First-principles data

Crystal & Symmetry & Method & Result \\
\hline
Hg7Ti10N6 & P63/mmc, hexagonal & r2SCAN & conventional cell volume 657.3 Å³; number of formula units Z 2; volume per atom 14.29 Å³ \\
Ta2CdBa3O9 & P-3m1, trigonal & HSE06 & unit cell volume 217.5 Å³; number of atoms in the cell 15 \\
CdMgSe2 & P-4m2, tetragonal & r²SCAN+rVV10 & volume of the conventional unit cell 108.7 Å³; number of formula units Z 1 \\
TiZrSi4 & P-1, triclinic & r2SCAN & conventional cell volume 187.1 Å³; number of atoms in the cell 12; volume per atom 15.59 Å³ \\
Hg4STe2Se & Pmm2 & RPBE & cell volume V 272.3 Å³; number of formula units Z 1; volume per atom 34.04 Å³ \\
TaFeNaSe3 & P21/m, monoclinic & r2SCAN & volume of the conventional unit cell 249.0 Å³; number of atoms in the cell 12 \\
In4Au4Te3Se5 & P1, triclinic & GAM & volume of the unit cell 564.3 Å³; number of formula units Z 1 \\
PbAl2CaO6 & P4/mmm, tetragonal & PBE & unit cell volume (10 atoms) 109.1 Å³ \\
AuAlO2 & R-3m & vdW-DF-cx & volume of the conventional unit cell (hexagonal axes, Z = 3) 133.9 Å³; volume per atom 11.16 Å³ \\
ThSiTe & I4/mmm, tetragonal & r²SCAN+rVV10 & cell volume 318.7 Å³; number of formula units Z 4 \\
Mo3Ti5 & P4/mmm, tetragonal & PBEsol & cell volume V 126.1 Å³; number of formula units Z 1; volume per atom 15.77 Å³ \\
Pt8CuCo & Cmmm, orthorhombic & EAM (force field) & volume of the unit cell (Z = 2) 283.4 Å³ \\